Calculated properties

Calculations on monoclinic La2AgSn intermetallic (#11) with r²SCAN yield a stiffness matrix element C44 of 37.1 GPa, a stiffness matrix element C55 of 18.2 GPa, a stiffness matrix element C66 of 27.7 GPa, a stiffness matrix element C15 of 3.7 GPa, a stiffness matrix element C25 of -1.5 GPa and a stiffness matrix element C35 of -1.1 GPa.

Calculations on the tetragonal tricalcium aluminate(101) surface (#139) (7.2 Å film) with r2SCAN+D4 yield a surface EA of 1.78 eV.

Calculations on cubic Be4S3O (#215) with r2SCAN-L yield a computed lowest direct band-gap energy E_dir of 2.926 eV.

With r2SCAN+rVV10 with HSE06 band edges, we obtain for the SrO(100) [Fm-3m]/Ba3GeO(010) [Pnma] interface a hole barrier from SrO into Ba3GeO of -3.71 eV and an electron barrier from Ba3GeO into SrO of 0.487 eV.

With r²SCAN, we obtain for rhombohedral YMg2Au4Ga intermetallic (#166) a reflectivity (450 nm) of 69 %, a reflectivity (550 nm) of 66 %, a reflectivity (633 nm) of 66 % and a reflectivity (650 nm) of 66 %.

Calculations on rhombohedral magnesium mercury sulfide MgHg3S4 (#160) (+4.5% biaxial strain in the (11-20) plane) with PBEsol yield a ΔE vs. the undeformed cell of 26.21 meV atom⁻¹ and a mean in-plane stress σ_∥ (positive = tensile) of 3.807 GPa.

Calculations on IrO(AsO4) (P1) with r2SCAN+rVV10 yield a formation energy of -0.96 eV per atom.

Calculations on TlZr2(PO4)3 (R-3c) with r²SCAN yield an energy above hull (E_hull) of 0.0 meV atom⁻¹, an atomization energy per atom of 6.05 eV per atom, a mass density of 4.15 g/cm3 and a formation energy with SOC of -2.829 eV per atom.

Calculations on rhombohedral La3Co7Pd2 intermetallic (#166) with r²SCAN yield a Pd 4d orbital occupancy per atom of 9.3 and an occupied Pd 4d band center relative to the Fermi level of -3.33 eV.

With r²SCAN, we obtain for monoclinic Ni2GeS3 (#9) an electric field gradient V_zz at Ge of -4.82 ×10²¹ V/m², a η_Q(Ge) of 0.67, a magnitude of C_Q(Ge) of 22.9 MHz and a highest pure quadrupole resonance frequency of germanium of 3.67 MHz.

Calculations on La3In5TaO14 (P321) with r²SCAN yield a V/N of 15.2 Å³/atom.

Calculations on tetragonal potassium silver oxide KAgO (#139) with r²SCAN yield an average on-site force constant of K of 45 N/m, an average on-site force constant of Ag of 156 N/m and an average on-site force constant of O of 149 N/m.

Calculations on rhombohedral cerium europium phosphide CeEuP2 (#166) with r2SCAN+rVV10 yield a spontaneous magnetization of 0.81 T and a spin polarisation at the Fermi level of 100 %.

Calculations on B3 beryllium telluride with r²SCAN yield an average linear CTE at 100 K of 2.8 10⁻⁶/K, an average linear CTE at 200 K of 6.4 10⁻⁶/K, an average linear CTE at 300 K of 8.4 10⁻⁶/K, an average linear CTE at 400 K of 9.3 10⁻⁶/K, an average linear CTE at 500 K of 9.8 10⁻⁶/K and an average linear CTE at 700 K of 10.3 10⁻⁶/K. As measured, it has a linear thermal expansion coefficient of 7.66 10⁻⁶/K (zinc blende, 300 K).

With r2SCAN + spin-orbit coupling, we obtain for monoclinic NaCrP2Se6 (#5) a magnetocrystalline anisotropy constant of 0.042 MJ/m³, a magnetocrystalline energy of 0.062 meV per magnetic atom and a net spin magnetization of 0.15 T.

Calculations on monoclinic Pt3Cu2Zn4 intermetallic (#12) with r²SCAN yield a stiffness matrix element C11 of 231 GPa, a stiffness matrix element C12 of 160 GPa, a stiffness matrix element C13 of 128 GPa, a stiffness matrix element C22 of 216 GPa, a stiffness matrix element C23 of 146 GPa and a stiffness matrix element C33 of 228 GPa.

Calculations on tetragonal lanthanum nickel palladium phosphide La2Ni4PdP3 (#115) with r²SCAN yield an optical absorption per unit volume of a small spherical particle in water between 400 and 700 nm of 17 μm²/μm³ and an optical absorption per unit volume of a small spherical particle in water between 700 and 1350 nm of 5.8 μm²/μm³.

With r2SCAN with HSE06 band edges, we obtain for a N atom occupying an O lattice site in trigonal AlSiO3 (#162) (in the growth that favours it most) (remark: further charges may be stable) a formation energy at the VBM for charge state 0 of 2.75 eV and a formation energy at the VBM for charge state -1 of 5.01 eV.

With r2SCAN+DMFT at 600 K with a fixed double counting, paramagnetic, we obtain for cubic iron gallium silicide Fe2GaSi (#225) (double counting: fixed, bands: r2scan, kelvin: 600) a gap in the paramagnetic DMFT spectral function of 0.0 eV and a DMFT mass renormalization of 1.40.

Calculations on monoclinic MnHCO3 (#14) with HSE06 yield a computed E_g of 3.16 eV.

With HSE06, we obtain for an Au atom occupying a Hf lattice site in hafnon (hafnium silicate) (1 in 8) (remark: doubtful: it includes the strain energy of another functional's geometry) a substitutional energy of 15.78 eV.

With r²SCAN, we obtain for monoclinic iridium palladium antimonide IrPdSb (#11) a mean imaginary dielectric constant ε₂ due to interband transitions at wavelengths of 800 to 2500 nm of 26.

Calculations on monoclinic TlCu2BrCl2 (#11) with HSE06 yield a computed E_g^dir of 3.40 eV, a computed energy gap including spin-orbit interaction of 3.10 eV and a computed direct gap E_g,dir with spin-orbit coupling included of 3.26 eV.

Calculations on orthorhombic Y3RuCu intermetallic (#59) with r²SCAN yield a worst-axis ρ_0λ of 21.6 ×10⁻¹⁶ Ω m².

Calculations on orthorhombic Mo2O3F (#63) with r2SCAN+U yield a worst-axis ρ_0λ of 260 ×10⁻¹⁶ Ω m² and a current spin polarisation P of 100 %.

Calculations on a Li atom occupying a Cd lattice site (site 1 of 7) in trigonal Cd7HgSe7Te (#156) (1 in 21) with r²SCAN yield a lattice constant a of 4.359 Å, a lattice parameter c of 28.61 Å, an average distance from the impurity site to the 4 nearest atoms of 2.566 Å and a change in average atomic volume of -0.998 %.

With HSE06, we obtain for orthorhombic lead mercury neptunium oxide Pb2HgNpO8 (#65) a computed E_g^dir of 1.94 eV.

Calculations on cubic barium silicide Ba3Si23 (#223) with r²SCAN yield a formation energy of -0.10 eV per atom.

Calculations on monoclinic strontium zirconium titanium oxide Sr2ZrTiO6 (#6) with PBEsol yield a bulk elastic modulus of 77 GPa.

With r2SCAN shifted to the HSE06 gap, we obtain for trigonal lithium scandium phosphide Li3ScP2 (#164) a computed absorption onset energy minus bandgap of 1.29 eV, a direct absorption edge (α = 10 μm⁻¹) of 1.93 eV, an optical absorption coefficient for vertical transitions at a wavelength of 589 nm of 16 per μm and an ideal solar cell efficiency for a 0.5 μm thick absorber with direct absorption only of 3.2 %.

Calculations on Cu6Zn5 (Immm) with r²SCAN yield an average partial charge on copper by Bader partitioning of -0.12 e and an average partial charge on zinc by Bader partitioning of 0.15 e.

Calculations on amorphous Ge47S29Te24 with r2SCAN+rVV10 (remark: a learned potential made the glass) yield a ρ of 4.51 g/cm3.